MACE-MPA-0 (machine-learned potential) predicts that Li2BaSnO4 [I-42m] has a unit cell volume of 232.2 Å³ and a number of formula units Z of 2.
DFT-HSE06 gives NaP2N4H [P1] a volume of the conventional unit cell (8 atoms) of 84.24 Å³.
MACE-MPA-0 (machine-learned potential) predicts that Au7Cu2In2 [Immm] has a conventional cell volume of 407.3 Å³, a number of formula units Z of 2 and a volume per atom of 18.51 Å³.
r2SCAN+rVV10 gives FeNiOF3 [P2_1] a unit-cell volume (Z = 2) of 130.3 Å³.
r2SCAN+D3(BJ) predicts that Li2S [Pnma] has a conventional cell volume of 166.6 Å³, a number of formula units Z of 4 and a volume per atom of 13.88 Å³.
DFT-HSE06 gives La17BiSc6O36 [P1] a conventional cell volume of 982.2 Å³ and a number of atoms in the cell of 60.
PET-OMat-S (machine-learned potential) predicts that Pb2SSe [R-3m] has a cell volume V (hexagonal axes, 12 atoms) of 342.2 Å³.
DFT-r2SCAN predicts that KNaMg2Si4O10F2 [C2/m] has a cell volume V (40 atoms) of 481.6 Å³.
SCAN predicts that LiOH [P4/nmm] has a unit cell volume (6 atoms) of 51.96 Å³.
HSE03 gives La2AuZn3 [Pmm2] a unit-cell volume of 141.3 Å³ and a number of formula units Z of 1.
DFT-r2SCAN gives Al3P2As [C222] a unit cell volume of 511.1 Å³, a number of atoms in the cell of 24 and a volume per atom of 21.30 Å³.
MACE-MPA-0 (machine-learned potential) gives Fe4CdZnO8 [F-43m] (remark: not the ground state) a cell volume of 665.2 Å³, a number of atoms in the cell of 56 and a volume per atom of 11.88 Å³.
optB88-vdW predicts that MgGeSb2O8 [C2/m] has a unit cell volume of 303.6 Å³ and a number of formula units Z of 2.
sX-LDA gives AlMo6Ge [Pm-3] a volume of the unit cell of 118.0 Å³ and a number of atoms in the cell of 8.
LAK predicts that Mg2CaH6 [P4/mmm] has a unit cell volume of 105.4 Å³ and a number of atoms in the cell of 9.
r2SCAN+rVV10 gives Zr2Se3S [Cm] a unit-cell volume of 300.5 Å³ and a number of atoms in the cell of 12.